LiGaMo2O8 (No. 2) by DFT (r2SCAN) -> bulk modulus 47.7 GPa